First-principles data

Crystal & Symmetry & System & Functional & Result \\
\hline
LiScAlBiO6 & R3 & +3% uniaxial strain along [1-100], other dimensions held & PET-OMat-S (machine-learned potential) & energy relative to the unstrained cell 6.828 meV/atom; uniaxial stress, positive in tension 6.239 GPa \\
In2Ga3Al3As8 & P3m1 & biaxial ε∥ = -1.6%, (10-10) plane & PET-OMat-S (machine-learned potential) & energy relative to the unstrained cell 4.942 meV/atom; mean in-plane stress, positive in tension -2.006 GPa \\
Hf3ZrPd4Ge4 & Pm & biaxial ε∥ = +1%, (001) plane & r2SCAN & energy relative to the unstrained cell 2.941 meV/atom; mean in-plane stress, positive in tension 2.752 GPa \\
Sr2IrInO6 & C2/m & +1.5% (001) biaxial strain, out-of-plane dimension fixed & MACE-MPA-0 (machine-learned potential) & energy relative to the unstrained cell 5.303 meV/atom; mean in-plane stress, positive in tension 4.031 GPa \\
Zr3TiO8 & P-43m & +1.6% biaxial strain in the (001) plane & r²SCAN+D3(BJ)-ATM & energy relative to the unstrained cell 7.352 meV/atom; mean in-plane stress, positive in tension 6.620 GPa \\
CsRbPtH4 & I-4m2 & under uniaxial strain of +2% in the [100] direction & r2SCAN & energy relative to the unstrained cell 0.282 meV/atom; uniaxial stress, positive in tension 0.201 GPa \\
NbPt3 & Pm-3m & +1.5% [001] uniaxial strain, lateral dimensions fixed & MACE-MPA-0 (machine-learned potential) & energy relative to the unstrained cell 3.393 meV/atom; uniaxial stress, positive in tension 4.407 GPa \\
MgZnO2 & I4_1/amd & biaxial ε∥ = -2.25%, (001) plane & r2SCAN & energy relative to the unstrained cell 9.647 meV/atom; mean in-plane stress, positive in tension -7.517 GPa \\
B2 nickel monoaluminide & Pm-3m & sheared by +1.5% between the [110] and [001] axes & EAM (force field) & energy relative to the unstrained cell 0.969 meV/atom; shear stress 1.823 GPa \\
ZrSiC2 & P63mc & -1.5% biaxial strain in the (0001) plane & PET-OMat-S (machine-learned potential) & energy relative to the unstrained cell 5.620 meV/atom; mean in-plane stress, positive in tension -4.493 GPa \\
HgBe3S2Se2 & Pmm2 & biaxial ε∥ = +1.6%, (001) plane & SCAN+rVV10 & energy relative to the unstrained cell 3.378 meV/atom; mean in-plane stress, positive in tension 1.862 GPa \\
Ba2BiBr & R-3m & biaxial ε∥ = -2%, (0001) plane & PBEsol & energy relative to the unstrained cell 4.013 meV/atom; mean in-plane stress, positive in tension -0.764 GPa \\
wurtzite silicon carbide & - & sheared by +1.5% between the [1-100] and [11-20] axes & rev-vdW-DF2 & energy relative to the unstrained cell 1.445 meV/atom; shear stress 2.962 GPa \\